{"formula": "LaIrZnGe2", "sg": "I-4m2", "xc": "DFT-r2SCAN", "absorptive part of the interband relative permittivity at 0.5 eV": 50, "absorptive part of the interband relative permittivity at 0.75 eV": 38, "absorptive part of the interband relative permittivity at 1 eV": 34, "absorptive part of the interband relative permittivity at 1.25 eV": 23, "absorptive part of the interband relative permittivity at 1.5 eV": 23, "absorptive part of the interband relative permittivity at 2 eV": 19}
{"formula": "CaLaRh2", "sg": "P4/mmm", "xc": "DFT-r2SCAN", "absorptive part of the interband relative permittivity at 3 eV": 11, "absorptive part of the interband relative permittivity at 5 eV": 7.7}
{"formula": "SrCa3Mg8", "sg": "R3m", "xc": "DFT-r2SCAN", "absorptive part of the interband relative permittivity at 0.5 eV": 60, "absorptive part of the interband relative permittivity at 0.75 eV": 51, "absorptive part of the interband relative permittivity at 1 eV": 43, "absorptive part of the interband relative permittivity at 1.25 eV": 23, "absorptive part of the interband relative permittivity at 1.5 eV": 12, "absorptive part of the interband relative permittivity at 2 eV": 4.4}
{"formula": "LaY2ScIn4", "sg": "R-3m", "xc": "DFT-r2SCAN", "absorptive part of the interband relative permittivity at 3 eV": 11, "absorptive part of the interband relative permittivity at 5 eV": 6.6}
{"formula": "V3S4", "sg": "P63/m", "xc": "DFT-r2SCAN", "absorptive part of the interband relative permittivity at 0.5 eV": 6.4, "absorptive part of the interband relative permittivity at 0.75 eV": 9.1, "absorptive part of the interband relative permittivity at 1 eV": 9.8, "absorptive part of the interband relative permittivity at 1.25 eV": 11, "absorptive part of the interband relative permittivity at 1.5 eV": 10, "absorptive part of the interband relative permittivity at 2 eV": 7.0}
{"formula": "HfBeSi", "sg": "P6_3/mmc", "xc": "DFT-r2SCAN", "absorptive part of the interband relative permittivity at 3 eV": 15, "absorptive part of the interband relative permittivity at 5 eV": 14}
{"formula": "Ba2Au4GaSn3", "sg": "P-4m2", "xc": "DFT-r2SCAN", "absorptive part of the interband relative permittivity at 3 eV": 9.4, "absorptive part of the interband relative permittivity at 5 eV": 6.2}
{"formula": "Sc5Ni2Ga5", "sg": "C2/m", "xc": "DFT-r2SCAN", "absorptive part of the interband relative permittivity at 3 eV": 14, "absorptive part of the interband relative permittivity at 5 eV": 10}
{"formula": "La6GeAs3P2", "sg": "C2/m", "xc": "r2SCAN+rVV10", "absorptive part of the interband relative permittivity at 3 eV": 7.3, "absorptive part of the interband relative permittivity at 5 eV": 7.2}
{"formula": "La4RhIrTe2", "sg": "P2/m", "xc": "r2SCAN+rVV10", "absorptive part of the interband relative permittivity at 3 eV": 15, "absorptive part of the interband relative permittivity at 5 eV": 9.5}
{"formula": "YNi2GeP", "sg": "I4mm", "xc": "DFT-r2SCAN", "absorptive part of the interband relative permittivity at 0.5 eV": 37, "absorptive part of the interband relative permittivity at 0.75 eV": 32, "absorptive part of the interband relative permittivity at 1 eV": 21, "absorptive part of the interband relative permittivity at 1.25 eV": 14, "absorptive part of the interband relative permittivity at 1.5 eV": 13, "absorptive part of the interband relative permittivity at 2 eV": 13}
{"formula": "HfPdAs", "sg": "P-62m", "xc": "DFT-r2SCAN", "absorptive part of the interband relative permittivity at 0.5 eV": 64, "absorptive part of the interband relative permittivity at 0.75 eV": 24, "absorptive part of the interband relative permittivity at 1 eV": 19, "absorptive part of the interband relative permittivity at 1.25 eV": 21, "absorptive part of the interband relative permittivity at 1.5 eV": 23, "absorptive part of the interband relative permittivity at 2 eV": 15}
{"formula": "V2MoRh", "sg": "Cmcm", "xc": "DFT-r2SCAN", "absorptive part of the interband relative permittivity at 0.5 eV": 84, "absorptive part of the interband relative permittivity at 0.75 eV": 65, "absorptive part of the interband relative permittivity at 1 eV": 55, "absorptive part of the interband relative permittivity at 1.25 eV": 50, "absorptive part of the interband relative permittivity at 1.5 eV": 50, "absorptive part of the interband relative permittivity at 2 eV": 43}
{"formula": "SrPd4Ag2", "sg": "I4/mmm", "xc": "DFT-r2SCAN", "absorptive part of the interband relative permittivity at 0.5 eV": 51, "absorptive part of the interband relative permittivity at 0.75 eV": 44, "absorptive part of the interband relative permittivity at 1 eV": 30, "absorptive part of the interband relative permittivity at 1.25 eV": 20, "absorptive part of the interband relative permittivity at 1.5 eV": 15, "absorptive part of the interband relative permittivity at 2 eV": 13}
{"formula": "Mo6AlGe", "sg": "Pm-3", "xc": "DFT-r2SCAN", "absorptive part of the interband relative permittivity at 3 eV": 25, "absorptive part of the interband relative permittivity at 5 eV": 13}
{"formula": "Ni2AuSn", "sg": "Pmmn", "xc": "DFT-r2SCAN", "absorptive part of the interband relative permittivity at 3 eV": 13, "absorptive part of the interband relative permittivity at 5 eV": 13}